{"compound": "Mn7Ti5N2", "space_group": "I-4m2", "method": "DFT (r2SCAN)", "unit cell volume (Z = 4) [Å³]": 719.6}
{"compound": "SnPbCs2F6", "space_group": "Fm-3m", "method": "DFT (r2SCAN)", "unit cell volume [Å³]": 875.2, "number of atoms in the cell": 40, "volume per atom [Å³]": 21.88}
{"compound": "DyRhPd6", "space_group": "Fm-3m", "method": "DFT (r2SCAN)", "unit cell volume (Z = 4) [Å³]": 503.4}
{"compound": "AlSbO3", "space_group": "Pcca", "method": "r²SCAN+rVV10", "unit cell volume (20 atoms) [Å³]": 252.2, "volume per atom [Å³]": 12.61}
{"compound": "TaCs4Sb3N8", "space_group": "P-4", "method": "MACE-MPA-0 (machine-learned potential)", "unit cell volume [Å³]": 344.1, "number of atoms in the cell": 16}
{"compound": "LuYO3", "space_group": "R-3c", "method": "DFT (LDA)", "unit cell volume (hexagonal axes) [Å³]": 394.1, "number of formula units Z": 6}
{"compound": "TiGeSn2S4Se4", "space_group": "P1", "method": "r²SCAN+D3(BJ)", "unit cell volume [Å³]": 281.7, "number of atoms in the cell": 12, "volume per atom [Å³]": 23.47}
{"compound": "NiCo2Fe5Hf4", "space_group": "P2", "method": "DFT (r2SCAN)", "unit cell volume [Å³]": 170.3, "number of formula units Z": 1}
{"compound": "SiC", "space_group": "I212121", "method": "DFT (r2SCAN)", "unit cell volume (16 atoms) [Å³]": 175.7}
{"compound": "Mn5Ba5O13", "space_group": "P4/m", "method": "PET-OMat-S (machine-learned potential)", "unit cell volume [Å³]": 332.0, "number of atoms in the cell": 23}
{"compound": "PdCo6", "space_group": "C2/m", "method": "MEAM (force field)", "unit cell volume [Å³]": 164.6, "number of atoms in the cell": 14, "volume per atom [Å³]": 11.76}
{"compound": "AlGaHgSiAs4", "space_group": "P-421m", "method": "r²SCAN+rVV10", "unit cell volume [Å³]": 369.8, "number of formula units Z": 2}